Computed values

compound	symmetry	functional	result
orthorhombic TaRhSi	Pnma	r2SCAN	average QTAIM atomic volume of Ta 13.8 Å3; average QTAIM atomic volume of Rh 16.9 Å3; average QTAIM atomic volume of Si 12.7 Å3
orthorhombic ZrMn$_2$Al$_{10}$	Cmcm	r2SCAN	average QTAIM atomic volume of Zr 16.5 Å3; average QTAIM atomic volume of Mn 24.4 Å3; average QTAIM atomic volume of Al 13.6 Å3